Simulation summary

hybrid DFT (HSE06) run on Ba2GaNbO6 (Fm-3m, No. 225), F replacing O (FO) (remark: further charges may be stable) finished: charge-state transition level (+/0) referenced to the VBM = 4.02 eV, charge-state transition level (+/0) under the CBM = 0.79 eV
hybrid DFT (HSE06) run on ordered AgCd0.5Zn1.5GaS4 (P1, No. 1), F replacing S (FS), 1a site at (0.85, 0.82, 0.74) finished: charge-state transition level (+/-) referenced to the VBM = 2.19 eV, charge-state transition level (+/-) under the CBM = 0.47 eV
hybrid DFT (HSE06) run on krieselite (Al2GeO4F2), Ga replacing Ge (GaGe) (remark: further charges may be stable) finished: charge-state transition level (0/-) referenced to the VBM = 1.32 eV, charge-state transition level (0/-) under the CBM = 5.14 eV
r2SCAN with HSE06 band edges run on ErBi2O4Cl (P4/mmm, No. 123), H interstitial (H_i) (remark: 4f levels left out) finished: charge-state transition level (+/0) referenced to the VBM = 2.44 eV, charge-state transition level (+/0) under the CBM = 0.01 eV
r2SCAN with HSE06 band edges run on LaOS (Cmce, No. 64), C replacing O (CO) (remark: further charges may be stable) finished: charge-state transition level (0/-) referenced to the VBM = 0.79 eV, charge-state transition level (0/-) under the CBM = 1.71 eV, charge-state transition level (-/2-) referenced to the VBM = 1.40 eV, charge-state transition level (-/2-) under the CBM = 1.10 eV
r2SCAN+rVV10 with HSE06 band edges run on CuAu-ordered Ga2SbAs (P-4m2), C on Sb's site finished: charge-state transition level (0/-) referenced to the VBM = 0.02 eV, charge-state transition level (0/-) under the CBM = 0.64 eV
r2SCAN with HSE06 band edges run on Mg2InSbN4 (Pmn21, No. 31), In vacancy defect (VIn) finished: charge-state transition level (3+/2+) referenced to the VBM = 0.29 eV, charge-state transition level (3+/2+) under the CBM = 1.95 eV, charge-state transition level (2+/+) referenced to the VBM = 0.78 eV, charge-state transition level (2+/+) under the CBM = 1.46 eV
DD-RSH-CAM run on alpha-V2O5, O vacancy defect (Va_O), 4e site (0.25, 0.1, 0.49) (remark: further charges may be stable) finished: charge-state transition level (2+/+) referenced to the VBM = 1.77 eV, charge-state transition level (2+/+) under the CBM = 2.71 eV
r2SCAN+rVV10 with HSE06 band edges run on ScInTe3 (Cmc21, No. 36), Co replacing Sc (CoSc) finished: charge-state transition level (0/-) referenced to the VBM = 0.29 eV, charge-state transition level (0/-) under the CBM = 0.87 eV, charge-state transition level (-/2-) referenced to the VBM = 1.05 eV, charge-state transition level (-/2-) under the CBM = 0.10 eV
r2SCAN with HSE06 band edges run on YZnPO (R-3m, No. 166), C replacing P (CP) finished: charge-state transition level (0/-) referenced to the VBM = 0.02 eV, charge-state transition level (0/-) under the CBM = 2.02 eV
hybrid DFT (HSE06) run on ordered Sc0.125Al0.875N (Cm, No. 8), H interstitial (H_i) finished: charge-state transition level (+/-) referenced to the VBM = 3.35 eV, charge-state transition level (+/-) under the CBM = 2.03 eV
hybrid DFT (HSE06) run on Ba2Ga6O11 (Pnnm, No. 58), C replacing O (CO), 8h site at (0.14, 0.95, 0.16) (remark: further charges may be stable) finished: charge-state transition level (4+/2+) referenced to the VBM = 2.05 eV, charge-state transition level (4+/2+) under the CBM = 2.48 eV, charge-state transition level (2+/0) referenced to the VBM = 2.48 eV, charge-state transition level (2+/0) under the CBM = 2.05 eV, charge-state transition level (0/-) referenced to the VBM = 2.71 eV, charge-state transition level (0/-) under the CBM = 1.83 eV
hybrid DFT (HSE06) run on Ge(SeO3)2 (Pa-3), Sb on Ge's site (remark: further charges may be stable) finished: charge-state transition level (+/-) referenced to the VBM = 4.13 eV, charge-state transition level (+/-) under the CBM = 0.96 eV
r2SCAN with HSE06 band edges run on Mg2GeSe4 (Pnma, No. 62), Al replacing Ge (AlGe) (remark: further charges may be stable) finished: charge-state transition level (0/-) referenced to the VBM = 0.48 eV, charge-state transition level (0/-) under the CBM = 1.94 eV
hybrid DFT (HSE06) run on CaSn2F6 (P-1), Li on Ca's site finished: charge-state transition level (+/-) referenced to the VBM = 1.10 eV, charge-state transition level (+/-) under the CBM = 3.20 eV
r2SCAN with HSE06 band edges run on ZnSiAsP (Cc, No. 9), P vacancy defect (VP) finished: charge-state transition level (+/-) referenced to the VBM = 0.96 eV, charge-state transition level (+/-) under the CBM = 0.85 eV
DFT (r2SCAN) run on baddeleyite (ZrO2), Sr-Al pair (SrZr–AlZr) (remark: the host may rearrange around Al_Zr–Sr_Zr(0); the host may rearrange around Al_Zr–Sr_Zr(-1)) finished: charge-state transition level (0/-) referenced to the VBM = 0.07 eV
r2SCAN with HSE06 band edges run on SnTe3O8 (Ia-3), N on O's site, site 16c at 0.17 0.17 0.17 finished: charge-state transition level (3+/2+) referenced to the VBM = 1.53 eV, charge-state transition level (3+/2+) under the CBM = 3.12 eV
DFT (r2SCAN) run on wurtzite GaN, Fe-Ca pair (FeGa–CaGa) finished: charge-state transition level (+/0) referenced to the VBM = 0.02 eV, charge-state transition level (0/-) referenced to the VBM = 0.72 eV
hybrid DFT (HSE06) run on Ca2TiSnSi2O10 (P-1), Al on Si's site finished: charge-state transition level (0/-) referenced to the VBM = 0.91 eV, charge-state transition level (0/-) under the CBM = 4.14 eV
hybrid DFT (HSE06) run on ordered Sr0.5Ca1.5Ge (Pmc21, No. 26), Ca interstitial (Ca_i) (remark: further charges may be stable) finished: charge-state transition level (2+/+) referenced to the VBM = 0.79 eV, charge-state transition level (2+/+) under the CBM = 0.03 eV, charge-state transition level (+/0) referenced to the VBM = 0.82 eV, charge-state transition level (+/0) under the CBM = 0.00 eV
DD-RSH-CAM run on Ca2SiSe4 (Pnma, No. 62), Si interstitial (Si_i) finished: charge-state transition level (-/2-) referenced to the VBM = 4.06 eV, charge-state transition level (-/2-) under the CBM = 0.15 eV
r2SCAN with HSE06 band edges run on Cu2CdSnSe3S (Cm, No. 8), Mg replacing Cu (MgCu) finished: charge-state transition level (+/0) referenced to the VBM = 0.73 eV, charge-state transition level (+/0) under the CBM = 0.01 eV
DD-RSH-CAM run on Sr2MgTeO6 (C2/m, No. 12), O vacancy defect (VO), Wyckoff 8j, x = 0.02, y = 0.26, z = 0.28 (remark: further charges may be stable) finished: charge-state transition level (2+/+) referenced to the VBM = 3.30 eV, charge-state transition level (2+/+) under the CBM = 3.08 eV, charge-state transition level (+/0) referenced to the VBM = 3.42 eV, charge-state transition level (+/0) under the CBM = 2.97 eV
hybrid DFT (HSE06) run on γ-Ca2SiO4, Cl replacing O (ClO), crystallographic site 8d, x/a = 0.16, y/b = 0.56, z/c = 0.3 finished: charge-state transition level (+/-) referenced to the VBM = 4.95 eV, charge-state transition level (+/-) under the CBM = 0.99 eV
hybrid DFT (HSE06) run on AgIr(SO4)2 (C2/m, No. 12), N replacing O (NO), Wyckoff 8j, x = 0.02, y = 0.26, z = 0.29 finished: charge-state transition level (0/-) referenced to the VBM = 1.69 eV, charge-state transition level (0/-) under the CBM = 1.93 eV
r2SCAN+rVV10 with HSE06 band edges run on CsAs2Se3 (Pnma, No. 62), Se vacancy defect (VSe), crystallographic site 8d, x/a = 0.12, y/b = 0.51, z/c = 0.34 (remark: further charges may be stable) finished: charge-state transition level (2+/+) referenced to the VBM = 0.62 eV, charge-state transition level (2+/+) under the CBM = 1.45 eV, charge-state transition level (+/0) referenced to the VBM = 0.80 eV, charge-state transition level (+/0) under the CBM = 1.28 eV, charge-state transition level (0/2-) referenced to the VBM = 1.59 eV, charge-state transition level (0/2-) under the CBM = 0.49 eV
hybrid DFT (HSE06) run on α-quartz SiO2 (P3221, No. 154), Zr-C pair (ZrSi–CSi) finished: charge-state transition level (+/0) referenced to the VBM = 1.16 eV, charge-state transition level (+/0) under the CBM = 6.63 eV, charge-state transition level (0/-) referenced to the VBM = 6.44 eV, charge-state transition level (0/-) under the CBM = 1.34 eV
r2SCAN+rVV10 with HSE06 band edges run on rocksalt PbTe, Bi replacing Pb (BiPb) (remark: further charges may be stable) finished: charge-state transition level (+/0) referenced to the VBM = 1.15 eV, charge-state transition level (+/0) under the CBM = 0.00 eV
r2SCAN+rVV10 with HSE06 band edges run on Y4GeTe4 (C2/m), interstitial Ge (remark: further charges may be stable) finished: charge-state transition level (2+/+) referenced to the VBM = 0.14 eV, charge-state transition level (2+/+) under the CBM = 0.03 eV, charge-state transition level (+/0) referenced to the VBM = 0.17 eV, charge-state transition level (+/0) under the CBM = 0.01 eV
r2SCAN with HSE06 band edges run on Mg2HgS3 (Fdd2, No. 43), Li replacing Hg (LiHg) finished: charge-state transition level (+/0) referenced to the VBM = 0.61 eV, charge-state transition level (+/0) under the CBM = 2.14 eV, charge-state transition level (0/-) referenced to the VBM = 0.66 eV, charge-state transition level (0/-) under the CBM = 2.09 eV
hybrid DFT (HSE06) run on scheelite CaWO4, H interstitial (H_i) finished: charge-state transition level (+/0) referenced to the VBM = 4.17 eV, charge-state transition level (+/0) under the CBM = 1.52 eV, charge-state transition level (0/-) referenced to the VBM = 4.38 eV, charge-state transition level (0/-) under the CBM = 1.31 eV